Task: estimate the r2SCAN meta-GGA result for HfRh2Zn (space group Immm).
Answer: unit cell volume 120.7 Å³ and number of atoms in the cell 8

Q: What does SevenNet-0 (machine-learned potential) give for Al3Ni (space group R-3m)?
A: The unit cell volume (hexagonal axes, Z = 3) is 173.7 Å³.

Q: What does DFT (PBEsol) give for GeTa (space group Immm)?
A: The unit cell volume (8 atoms) is 137.0 Å³.

Task: estimate the r²SCAN+rVV10 result for KBiO2 (space group C2/c).
Answer: unit cell volume 294.9 Å³ and number of atoms in the cell 16

Q: What does r²SCAN+rVV10 give for As2GaNa3 (space group Ibam)?
A: The unit cell volume (24 atoms) is 568.6 Å³ and the volume per atom is 23.69 Å³.

Q: What does PET-MAD-S 1.6 (machine-learned potential) give for BaCaCu2Si2 (space group Pmm2)?
A: The unit cell volume is 136.5 Å³ and the number of formula units Z is 1.

Q: What does HSE06 hybrid DFT give for SrNi2F6 (space group P-31m)?
A: The unit cell volume is 126.2 Å³ and the number of formula units Z is 1.

Task: estimate the r2SCAN meta-GGA result for Cl6Na3Ti (space group P21/c).
Answer: unit cell volume (20 atoms) 457.8 Å³ and volume per atom 22.89 Å³

Q: What does r2SCAN meta-GGA give for C3N5Na5 (space group I4mm)?
A: The unit cell volume (Z = 2) is 342.2 Å³.

Task: estimate the AM05 result for A15 AlMo3.
Answer: unit cell volume 118.9 Å³ and number of atoms in the cell 8

Task: estimate the DFT (PBE) result for Ba4KOSb3 (space group I4/mcm).
Answer: unit cell volume 1335 Å³ and number of formula units Z 4

Q: What does r2SCAN meta-GGA give for AlCu2GaO4 (space group P-3m1)?
A: The unit cell volume (8 atoms) is 84.21 Å³.